Computed values

crystal & space group & theory & plasma energy ħω_p [eV] & Fermi velocity v$_F$ (rms) [×10⁵ m/s] & bulk resistivity × electron mean free path [×10⁻¹⁶ Ω m²] & lowest Drude plasma frequency [eV] & maximum Drude plasma frequency [eV] & ρλ along the most favorable axis [×10⁻¹⁶ Ω m²] \\
\hline
Ba$_2$Cu$_3$AgAs$_4$ & P$\bar{4}$m2, #115 & r2SCAN & 4.14 & 5.90 & 18.6 & 2.14 & 4.83 & 13.8 \\
Sc$_2$Fe$_2$Si$_2$C & C2/m, #12 & r2SCAN & 2.36 & 2.94 & 28.1 & 1.72 & 2.86 & 18.8 \\
MgZn2-type TbRe$_2$ & - & r2SCAN & 3.88 & 3.84 & 14.0 & 3.80 & 4.04 & 12.4 \\
Y$_2$Cu$_2$In & P4/mbm, #127 & r2SCAN & 3.92 & 3.85 & 13.4 & 3.27 & 4.98 & 9.22 \\
ZrFeC & P$\bar{6}$2m, #189 & r2SCAN & 2.37 & 2.69 & 26.4 & 1.39 & 3.60 & 12.6 \\
Zr$_3$CoZn & C2/m, #12 & r2SCAN & 2.48 & 2.06 & 17.9 & 1.99 & 2.97 & 12.8 \\
Y3Zn3Ge & Imm2 & r2SCAN & 3.21 & 3.77 & 18.8 & 1.15 & 3.91 & 13.1 \\
WRh$_2$Pt$_2$ & C2/m, #12 & r2SCAN & 4.63 & 3.38 & 8.39 & 4.23 & 4.90 & 7.54 \\
Y$_3$Rh$_2$Pt & P4/mmm, #123 & r2SCAN & 4.96 & 5.93 & 13.8 & 4.41 & 5.89 & 11.3 \\
Sc$_6$Ni$_5$Rh & Cmmm, #65 & r2SCAN & 5.73 & 5.64 & 8.64 & 5.67 & 5.77 & 8.52 \\
ZrFeGa & Imma & r2SCAN & 3.73 & 3.78 & 14.5 & 2.91 & 4.15 & 12.0 \\
Ti$_3$PtN & R$\bar{3}$c, #167 & r2SCAN & 2.21 & 2.33 & 26.6 & 2.07 & 2.28 & 25.8 \\
Sr2RhIrSn4 & Amm2 & r2SCAN & 4.09 & 6.04 & 18.8 & 3.40 & 4.70 & 15.1 \\
HfV$_5$Ga$_6$ & Cmmm, #65 & r2SCAN & 2.99 & 3.58 & 21.2 & 2.23 & 3.82 & 13.9 \\
Sr$_2$Pd$_{12}$Si$_7$ & P$\bar{6}$, #174 & r2SCAN & 2.67 & 3.07 & 23.6 & 2.37 & 3.19 & 17.3 \\
Sc$_2$Mn$_3$Ni & C2/m, #12 & r2SCAN & 1.86 & 1.48 & 23.3 & 1.70 & 1.99 & 21.0 \\